crystal	space group	method	unit-cell volume (8 atoms) [Å³]
cubic TiSc3N4	#221	RPBE	89.24